Computed values

| compound | symmetry | case | theory | remark | result | experiment |
|---|---|---|---|---|---|---|
| Na3PO4 | P-43n, cubic | - | r²SCAN | - | calculated density 2.66 g/cc; E_hull (compound itself excluded from the hull) 46 meV atom⁻¹; cohesive energy per atom 4.57 eV/atom | Na3PO4 (P-421c): cohesive energy 3550.7 kJ/mol (298 K) |
| RbMgPO4·6H2O | Pmn21 | - | HSE06 | - | ε_∞ 2.22; optical refractive index 1.49; optical anisotropy Δn 0.004; sub-gap reflectivity R 0.039; electronic contribution to the polarizability 15.9 Å³ per formula unit | - |
| La2O4 | C2/m, monoclinic | - | r²SCAN+rVV10 | - | bulk modulus B 132 GPa | - |
| NpScPmO6 | P-31c, trigonal | - | HSE06 | 4f levels left out | calculated band gap 3.89 eV | - |
| Ca4O3F2 | C2/m, monoclinic | - | r²SCAN | - | ΔE_hull 75 meV atom⁻¹; cohesive energy per atom 5.55 eV/atom; calculated density 2.98 g/cc | - |
| Hf4PN3 | P63/mmc | - | HSE06 | - | calculated band gap 0.00 eV | - |
| Sr2SnSi | Amm2 | - | r²SCAN | - | average interband ε₂ between 800 and 2500 nm 6.8 | - |
| Al2CaSe2S2 | Cccm, orthorhombic | - | r²SCAN | - | V/N 23.7 Å3/atom | - |
| AlCdCuTe3 | C2221, orthorhombic | - | HSE06 | - | calculated band gap 1.89 eV | - |
| Mg5Si3 | P4/ncc | - | r²SCAN | - | D(E_F) 0.26 per eV per atom | - |
| MgCaSr | I4mm, tetragonal | - | r²SCAN | - | principal EFG component V_zz at the Sr site -1.38 ×10²¹ V/m²; electric field gradient asymmetry η at the strontium nucleus 0.00; magnitude of C_Q(Sr) 10.2 MHz; frequency of the uppermost Sr NQR line 1.70 MHz; principal EFG component V_zz at the Ca site 0.45 ×10²¹ V/m²; electric field gradient asymmetry η at the calcium nucleus 0.00 | - |
| Cu2Cs3Br5 | Pnma, orthorhombic | - | r²SCAN+rVV10 | - | average vibrational frequency of the cesium atoms 55 cm-1; average vibrational frequency of the copper atoms 111 cm-1; average vibrational frequency of the bromine atoms 89 cm-1 | - |
| VF3 | Pm-3m, cubic | - | PBEsol | - | C12 37.52 GPa; C44 24.24 GPa; highest spin moment of any atom 1.854 Bohr magnetons; polycrystalline Poisson's ratio ν (Hill average) 0.318; longitudinal wave speed c_L in a polycrystal 7.665 km s⁻¹; S-wave velocity of the polycrystalline material 3.964 km s⁻¹ | - |
| alpha-quartz-type GaAsO4 | P3121, trigonal | H_{i} | HSE06 | further charges may be stable | trap level E_t − E_v (1+/0) 4.60 eV; trap depth E_c − E_t (1+/0) 0.81 eV; trap level E_t − E_v (0/1-) 5.00 eV; trap depth E_c − E_t (0/1-) 0.40 eV | - |
| Mn3CrV4 | P4/mmm, tetragonal | - | r²SCAN | - | 11 component of the elastic stiffness tensor in Voigt notation 237 GPa; 12 component of the elastic stiffness tensor in Voigt notation 27.2 GPa; 13 component of the elastic stiffness tensor in Voigt notation 23.5 GPa; 33 component of the elastic stiffness tensor in Voigt notation 276 GPa; 44 component of the elastic stiffness tensor in Voigt notation 70.1 GPa; 66 component of the elastic stiffness tensor in Voigt notation 71.4 GPa | - |
| PtNiY2C | P4/mmm, tetragonal | - | r²SCAN+rVV10 | - | average DOS within approximately ±0.2 eV of the Fermi level 0.434 states/eV per atom | - |